First-principles data

Ti2Ni3Pd3 (Pmmm)
functional: DFT (r2SCAN)
occupation n_3d per Ti atom: 2.8
normalized first moment of the occupied Ti 3d projected density of states about E_F: -3.22 eV
occupation n_3d per Ni atom: 8.9
normalized first moment of the occupied Ni 3d projected density of states about E_F: -2.30 eV
occupation n_4d per Pd atom: 9.2
normalized first moment of the occupied Pd 4d projected density of states about E_F: -4.38 eV

Mg4SeTe3 (R3m)
functional: DFT (PBEsol)
lowest Γ-point phonon frequency excluding acoustic modes (imaginary reported as negative): 29.05 cm^-1
orientationally averaged electronic relative permittivity ε_r,∞: 5.464
direction-averaged n(0): 2.337
extraordinary minus ordinary refractive index: 0.001

VMo2CrO6 (R3), P = 4 GPa
functional: DFT (PBEsol)
mean density of states in a window of roughly ±0.2 eV centred on E_F: 0.441 states/eV per atom

BaCl2·2H2O (P2_1/c)
functional: DFT (r2SCAN)
distance to the convex hull: 0.0 meV atom⁻¹
cohesion energy: 3.87 eV per atom
ρ: 3.11 g cm⁻³
experiment: density 3.097 g/cm³ (listed as specific gravity)

CdInPS (Pmn2_1)
functional: DFT (r2SCAN)
phononic thermal conductivity κ_ph parallel to the crystallographic a axis at 300 K from the BTE at the r2SCAN level: 17.49 W/m·K
b-axis lattice thermal conductivity at 300 K from the Boltzmann transport equation with r2SCAN: 12.86 W/m·K
phonon thermal conductivity along the c axis at 300 K from r2SCAN Boltzmann transport calculations: 14.65 W/m·K
phonon mean free path at 50% cumulative lattice thermal conductivity at 300 K (BTE, r2SCAN): 221.0 nm
average LTC at 300 K excluding isotope scattering, from r2SCAN Boltzmann transport calculations: 15.40 W/m·K
four-phonon contribution to the total scattering rate of heat-carrying phonons at 300 K (BTE, r2SCAN): 23.7 %

Rb2AgBr7 (I4/mmm)
functional: DFT (r2SCAN)
remark: doubtful
hole effective mass (harmonic mean over directions): 0.398 m₀

Ca3Br5Cl (Cmmm)
functional: r2SCAN+rVV10
VB1–VB2 splitting: 0.12 eV

Pd(BF4)F (C2/c)
functional: r2SCAN+rVV10
distance to the convex hull: 38 meV atom⁻¹
cohesion energy: 4.47 eV per atom
ρ: 4.06 g cm⁻³

Sr2AlGe (Amm2)
functional: DFT (r2SCAN)
absorption cross section per unit volume of a small sphere in water from 400 to 700 nm: 16 μm²/μm³
absorption cross section per unit volume of a small sphere in water from 700 to 1350 nm: 5.2 μm²/μm³

K3Zn4F12 (Im-3m)
functional: DFT (r2SCAN)
real part of the relative permittivity at 633 nm: 1.2
imaginary part of the relative permittivity at 633 nm: 0.32

Sc3PtSi3 (Pnma)
functional: DFT (r2SCAN)
electronic density of states at the Fermi level N(E_F): 0.54 per eV per atom

TaWCo6 (P4/mmm)
functional: EAM (force field)
average volume per atom: 12.3 Å³ per atom

amorphous C90B5N5 at 3.092 g/cm³
functional: r2SCAN+rVV10
remark: a learned potential made the glass; this method failed its lab check; its conductivities tend to be low
κ_AF(100 K): 0.461 W/m·K
κ_AF(150 K): 0.910 W/m·K
κ_AF(200 K): 1.38 W/m·K
κ_AF(250 K): 1.83 W/m·K
κ_AF(400 K): 2.81 W/m·K
κ_AF(500 K): 3.21 W/m·K

Ce3Pu2O9 (I-4m2)
functional: r2SCAN+U
formation energy per atom: -3.66 eV per atom

FrK2PdF5 (P4/mbm)
functional: DFT (r2SCAN)
distance to the convex hull: 0.0 meV atom⁻¹
ρ: 4.91 g cm⁻³
energy of formation including the spin-orbit interaction: -2.501 eV per atom

NiCoCr4S8 (F-43m), (100) facet, outermost layer Ni, subsurface Cr2S4, from the bulk band edges
functional: DFT (r2SCAN)
surface electron affinity χ: 5.18 eV

SrNiSb (P63/mmc)
functional: r2SCAN+rVV10
calculated band gap: 0.00 eV

CoMnCr4S8 (F-43m)
functional: DFT (r2SCAN)
bulk modulus K: 91 GPa

HgBe3S2Se2 (Cmm2)
functional: DFT (PBEsol)
formation energy per atom: -0.67 eV per atom

Th2Ru6C5 (P4/mbm)
functional: DFT (r2SCAN)
interband part of Im ε(ω) at a photon energy of 3 eV: 17
interband part of Im ε(ω) at a photon energy of 5 eV: 10

KAl3Si3O10(OH)2 (Cc)
functional: DFT (r2SCAN)
average volume per atom: 11.2 Å³ per atom

CdHg5S4Te2 (P3m1)
functional: DFT (r2SCAN)
remark: without LO-TO splitting
ω_max(Γ): 273 cm^-1

LiScF4 (I41/a)
functional: DFT (r2SCAN)
centre of the most intense infrared absorption band: 385 cm^-1
band strength A of the most intense IR absorption: 648 km/mol
combined IR intensity of all vibrational modes: 2300 km/mol
wavenumber of the highest-lying longitudinal polar phonon: 649 cm^-1

Li3SbS4 (Pmn2_1)
functional: r2SCANh
calculated minimum direct band gap: 3.40 eV
ρ: 2.57 g cm⁻³
E_hull (compound itself excluded from the hull): -36 meV atom⁻¹